DFT results

1. tetragonal FeCo: MACE-MPA-0 (machine-learned potential) volume of the conventional unit cell (2 atoms) 23.32 Å³